DFT results

triclinic BaPd(IO$_{3}$)$_{4}$ (P1, No. 1); rVV10; volume of the unit cell 299.9 Å³; number of formula units Z 1; volume per atom 16.66 Å³
cubic CsRbTeI$_{6}$ (F$\bar{4}$3m, No. 216); GGA-PBEsol; volume of the unit cell (36 atoms) 1546 Å³